- intermetallic Mg$_6$AgZn$_2$ (space group No. 164): r2SCAN calculated band gap 0.00 eV
- Ba$_3$Bi$_2$TeO$_9$ (space group No. 165), structure relaxed at the r²SCAN level: r²SCAN0 calculated band gap 4.06 eV
- CoSi2 (space group I4/mcm), at 4.5 GPa: HSE06 calculated band gap 0.00 eV
- LaAu$_6$Si$_2$ (lanthanum gold silicide) (space group No. 123): r2SCAN calculated band gap 0.00 eV
- NaCeS$_2$ (sodium cerium sulfide) (space group No. 166): HSE06 calculated band gap 2.91 eV
- Ba4SrAu (space group P21/m): r2SCAN calculated band gap 0.00 eV
- Al2BAs3 (space group I-4m2), +1.5% biaxial strain in the (001) plane: LDA calculated band gap 0.87 eV
- ferroelectric tin thiohypodiphosphate: r²SCANh calculated band gap 2.93 eV
- TaNb$_2$Ge$_6$ (tantalum niobium germanide) (space group No. 21), (001) surface plane, film thickness 13.5 Å: HSE06 calculated band gap 0.00 eV
- LuCuGe (space group P63mc): r²SCAN+SOC calculated band gap 0.00 eV
- Ti$_8$O$_{13}$ (titanium oxide) (space group No. 148): HSE06 calculated band gap 0.53 eV
- Pd2Pt8Al (space group Immm): r2SCAN calculated band gap 0.00 eV